| Crystal | Symmetry | Case | Method | Remark | Result | experiment |
|---|---|---|---|---|---|---|
| MnP4 | Cc | - | DFT (r2SCAN) | - | isochoric heat capacity (50 K) 5.0 J/(mol K); isochoric heat capacity (100 K) 29.5 J/(mol K); isochoric heat capacity (200 K) 77.0 J/(mol K); isochoric heat capacity (298 K) 98.5 J/(mol K); isochoric heat capacity (600 K) 117.5 J/(mol K); isochoric heat capacity (1000 K) 122.0 J/(mol K) | - |
| Cd$_5$TeS$_4$ | No. 160 | - | r2SCAN+rVV10 | - | isochoric heat capacity (50 K) 96 J/(mol K); isochoric heat capacity (100 K) 163 J/(mol K); isochoric heat capacity (200 K) 218 J/(mol K); isochoric heat capacity (298 K) 234 J/(mol K); isochoric heat capacity (600 K) 245 J/(mol K); isochoric heat capacity (1000 K) 248 J/(mol K) | - |
| Pt$_7$Ni$_4$ | No. 2 | (010)-plane biaxial strain: -2% | PBEsol+DMFT | - | electronic heat capacity coefficient γ 74.54 mJ/(mol K²) | - |
| MgZnGeO$_4$ | No. 91 | - | DFT (r2SCAN) | - | isochoric heat capacity (50 K) 11.2 J/(mol K); isochoric heat capacity (100 K) 43.4 J/(mol K); isochoric heat capacity (200 K) 98.7 J/(mol K); isochoric heat capacity (298 K) 128.8 J/(mol K); isochoric heat capacity (600 K) 160.3 J/(mol K); isochoric heat capacity (1000 K) 169.4 J/(mol K) | - |
| Mo3Ga8 | C2/m | - | DFT (r2SCAN) | - | energy above hull 31 meV/atom; cohesive energy 3.75 eV/atom; states at Fermi level 0.05 per eV per atom; unenhanced Sommerfeld coefficient 1.4 mJ/(mol K²); density 8.49 g/cm³ | - |
| ZrRu$_2$Zn | No. 123 | - | DFT (r2SCAN) | - | energy above hull 81 meV/atom; cohesive energy 5.28 eV/atom; states at Fermi level 0.85 per eV per atom; unenhanced Sommerfeld coefficient 8.00 mJ/(mol K²); density 9.78 g/cm³ | - |
| Pu$_2$O$_2$Cl$_5$ | No. 65 | - | r2SCAN+U | - | energy above hull 71 meV/atom; states at Fermi level 0.05 per eV per atom; unenhanced Sommerfeld coefficient 0.99 mJ/(mol K²); density 4.80 g/cm³; states at Fermi level with spin-orbit coupling 0.05 per eV per atom | - |
| a-Sn$_5$Sb$_{17}$Se$_{78}$ (at.%) | - | - | r2SCAN+rVV10 | a learned potential made the glass | vibrational entropy at 300 K 5.40 k_B per atom; zero-point energy 22.9 meV/atom | - |
| half-Heusler MnPtSn | F-43m | - | r2SCAN, harmonic | - | ratio of the lowest phonon gap's upper edge to its lower (1 if there is no gap) by r2SCAN 1; zero-point energy by r2SCAN 25.1 meV per atom; vibrational entropy at 298 K by r2SCAN 114.0 J/(mol K) | - |
| chalcopyrite copper gallium telluride (CuGaTe2) | - | - | DFT-PBEsol | - | mean linear thermal expansion coefficient at 300 K 8.274 10⁻⁶/K; mean Grüneisen parameter at 300 K 0.934; heat capacity at constant pressure at 300 K 96.52 J/(mol K); entropy at 298.15 K 161.08 J/(mol K) | linear thermal expansion coefficient = 6.9 10⁻⁶/K |
| Ti$_5$Ru$_4$Ag | No. 123 | - | DFT (r2SCAN) | - | energy above hull 57 meV/atom; cohesive energy 5.77 eV/atom; states at Fermi level 0.51 per eV per atom; unenhanced Sommerfeld coefficient 12.0 mJ/(mol K²); density 8.32 g/cm³ | - |
| LaMnSbO6 | P312 | - | harmonic phonons (r2SCAN, with PBEsol+U's Born charges) | - | vibrational entropy at 298 K by r2SCAN 167.4 J/(mol K); harmonic heat capacity at 298 K by r2SCAN 166.5 J/(mol K); highest phonon at Γ without the LO shift by r2SCAN 692 cm⁻¹; most imaginary phonon (negative, or 0 if there is none) by r2SCAN 0 cm⁻¹; lowest optical phonon at Γ (negative if imaginary) by r2SCAN 120 cm⁻¹; mean phonon frequency by r2SCAN 378 cm⁻¹ | - |
| Zn$_3$In$_2$Ga$_4$ | No. 69 | - | DFT (r2SCAN) | - | energy above hull 125 meV/atom; cohesive energy 2.16 eV/atom; states at Fermi level 0.34 per eV per atom; unenhanced Sommerfeld coefficient 7.11 mJ/(mol K²); density 6.81 g/cm³ | - |
| Cu5Sn4 with Co on 3 of 15 Cu sites | - | - | DFT (r2SCAN) | - | volume change on forming from the elements -8.16 %; heat of formation -0.0365 eV/atom; energy above competing phases 0.0095 eV/atom | - |
| Nb$_{12}$WSn$_3$ | No. 47 | - | DFT (r2SCAN) | - | energy above hull 0.0 meV/atom; cohesive energy 6.13 eV/atom; states at Fermi level 0.84 per eV per atom; unenhanced Sommerfeld coefficient 31.5 mJ/(mol K²); density 9.34 g/cm³; formation energy with spin-orbit coupling -0.193 eV/atom | - |
| HfTiAs | No. 62 | - | r2SCAN+DMFT at 600 K with a fixed double counting | - | magnetic ions' share of the states at the poorer edge of the gap by DMFT, taken as 0 if there is no gap or a wide band sets it 0.00 %; electronic heat capacity coefficient by DMFT 6.18 mJ/(mol K²) | - |